Li3Ga3SSe5 (space group Cm) | r2SCAN+D3(BJ) | mean distance from the Li site to its 4 nearest neighbours 2.583 Å